Calculated properties

zirconium tin oxide (Zr$_6$Sn$_2$O) (space group P-3m1) by r²SCAN -> atomic volume 20.0 Å³ per atom
Sc$_2$C (discandium carbide) (space group P-3m1), (0001) in-plane biaxial strain of -1% by HSE -> atomic volume 17.6 Å³ per atom
cubic dicalcium silicide by HSEsol -> atomic volume 30.1 Å³ per atom
gallium tin fluoride (GaSnF$_5$) (space group C2/c) by r²SCAN -> atomic volume 14.0 Å³ per atom
GaCaSiN (space group P4/nmm) by LDA -> atomic volume 16.1 Å³ per atom
ordered Mg$_{0.5}$Cd$_{0.25}$Zn$_{0.25}$Se (space group P3m1) by PET-OMat-S (machine-learned potential) -> atomic volume 26.9 Å³ per atom
barium nickel cobalt nitride (Ba$_2$NiCoN$_2$) (space group Pmmm) by r²SCAN -> atomic volume 18.7 Å³ per atom
copper lithium indium fluoride (CuLi$_2$InF$_6$) (space group R3) by GGA-PBEsol -> atomic volume 11.3 Å³ per atom
ZrNbSe4 (space group P2/m) by r2SCAN+rVV10 -> atomic volume 23.6 Å³ per atom
Ca2ZrSnN4 (space group P2/m), at 4 GPa by MACE-MPA-0 (machine-learned potential) -> atomic volume 13.1 Å³ per atom
Mo$_8$HfMn$_7$Sr$_{16}$O$_{48}$ (space group P-1) by r2SCAN+U -> atomic volume 12.9 Å³ per atom
Zn$_3$CaS$_2$Se$_2$ (space group R3m) by HSE -> atomic volume 24.0 Å³ per atom